First-principles data

1. MoTe2 (Pmn21, no. 31): r2SCAN+rVV10 unit-cell volume (Z = 4) 312.6 Å³
2. In2GaAs3 (Imm2, no. 44): PBEsol unit-cell volume 315.4 Å³, number of formula units Z 2
3. Mo2MnB4 (Immm, no. 71): r²SCAN unit-cell volume (14 atoms) 131.9 Å³, volume per atom 9.420 Å³
4. CrSnS4 (Cmmm, no. 65): PBE unit-cell volume (12 atoms) 250.0 Å³, volume per atom 20.83 Å³
5. NaLiZnS2 (P3m1): r2SCAN+rVV10 unit-cell volume 89.55 Å³, number of atoms in the cell 5
6. AgAlO2 (R3m, no. 160): MACE-MPA-0 (machine-learned potential) unit-cell volume (hexagonal axes, 12 atoms) 134.5 Å³
7. GeSb2S4 (I-4m2): PBE unit-cell volume 329.4 Å³, number of atoms in the cell 14
8. BaLu2Se3 (P-3m1, no. 164): MACE-MPA-0 (machine-learned potential) unit-cell volume (6 atoms) 159.6 Å³
9. Rb3LuCl6 (R-3): r2SCAN+rVV10 unit-cell volume (hexagonal axes, 30 atoms) 998.7 Å³
10. LaPd2Al3 (P6/mmm, no. 191): PBEsol unit-cell volume (6 atoms) 109.2 Å³
11. In3Ga3P2As4 (Pm, no. 6): vdW-DF unit-cell volume (Z = 1) 329.3 Å³
12. hcp Tc (P63/mmc): r²SCAN unit-cell volume (2 atoms) 28.42 Å³
13. HgZnSTe (R3m, no. 160): Stillinger-Weber (force field) unit-cell volume (hexagonal axes) 312.0 Å³, number of formula units Z 3, volume per atom 26.00 Å³
14. Gd2Pd6In (P-3m1): SevenNet-0 (machine-learned potential) unit-cell volume (9 atoms) 177.1 Å³
15. ordered Ga0.5Al0.5As (P3m1, no. 156): PBE unit-cell volume 283.9 Å³, number of atoms in the cell 12
16. TlBO2 (P21, no. 4): r2SCAN+rVV10 unit-cell volume 129.9 Å³, number of formula units Z 2